Task: estimate the r2SCAN meta-GGA result for Sn2NaKCl6 in #146.
Answer: static ε_r 7.2

Q: What does DFT (PBEsol) give for Ag5YBa2S6 in #12 (+1% biaxial strain parallel to (010), zero out-of-plane strain)?
A: The static ε_r is 16.1.

Task: estimate the r2SCAN meta-GGA result for ordered Mg0.2Zn0.8S in #82 (keeping the MgZn4Se5 lattice).
Answer: static ε_r 10.5

Task: estimate the r2SCAN+U and PBEsol+U result for CeCrS3 in Pnma.
Answer: static ε_r 22.6